DFT results

Fe₂SiN₃ [Cmc2₁] by DFT (r2SCAN) => total magnetic moment 0.00 μB/formula unit
plutonium platinum silicide (PuPt₂Si₂) [P4/nmm] by DFT (LDA) (remark: not the ground state) => total magnetic moment 5.17 μB/formula unit
HgZnSnTe4 [P-421m] by r²SCAN+rVV10 => total magnetic moment 0.00 μB/formula unit
potassium iridium arsenide (KIrAs) [P4/nmm] by r²SCAN+rVV10 => total magnetic moment 0.00 μB/formula unit
Ca-Ag-Bi compound CaAgBi [P6₃mc] by DFT (r2SCAN) => total magnetic moment 0.00 μB/formula unit
Mn-Cu-Ni-Al compound MnCuNi₂Al₄ [P4/mmm] by AM05 (remark: another spin order may be lower) => total magnetic moment 2.41 μB/formula unit
copper selenide (Cu₇Se₄) [P1̄] by DFT (r2SCAN) => total magnetic moment 0.00 μB/formula unit
Hf27Zr26MoN54 [P-1] by DFT (r2SCAN) => total magnetic moment 0.00 μB/formula unit
CuCdOCl [R3m] by DFT (r2SCAN) => total magnetic moment 0.00 μB/formula unit
Mg2Cr3MoO8 [R-3m] by DFT (r2SCAN) => total magnetic moment 6.00 μB/formula unit
Sc5Co2Ag [I4/mcm] by DFT (r2SCAN) => total magnetic moment 0.27 μB/formula unit
cesium lithium copper fluoride (CsLiCuF₄) [P4/mmm] by DFT-PBE (remark: another spin order may be lower) => total magnetic moment 1.00 μB/formula unit
TiGeO4 [I-4] by hybrid DFT (HSE06) => total magnetic moment 0.00 μB/formula unit
Sc₇Ti₂₂TaW₃N₃₃ [Cm] by DFT (r2SCAN) => total magnetic moment 0.00 μB/formula unit
dysprosium iridium boride (DyIr₆B₄) [Pmmm] by DFT (r2SCAN) (remark: 4f moments left out) => total magnetic moment 0.00 μB/formula unit
lead vanadium oxide (PbVO₄) [P3̄] by DFT (r2SCAN) => total magnetic moment 0.00 μB/formula unit